Simulation summary

[DFT-r2SCAN] Ti5InS8 (space group #12): stiffness matrix element C11 = 119 GPa, stiffness matrix element C12 = 25.7 GPa, stiffness matrix element C13 = 45.9 GPa, stiffness matrix element C22 = 138 GPa, stiffness matrix element C23 = 36.5 GPa, stiffness matrix element C33 = 103 GPa
[DFT-r2SCAN] Ti2Ba3O7 (space group #42): stiffness matrix element C44 = 53.4 GPa, stiffness matrix element C55 = 27.5 GPa, stiffness matrix element C66 = 53.9 GPa